According to DFT (r2SCAN), MgTiPtGa [F4̄3m] has a NN Mg–Ga separation of 2.74 Å and a NN Ti–Pt separation of 2.74 Å.

At the DFT (r2SCAN) level, K₃Na₃Nb₈O₁₅(PO₄)₅ [R32] shows an O 2p orbital occupancy per atom of 4.9 and a VBM-referenced center of mass of the occupied O 2p partial DOS of -5.42 eV.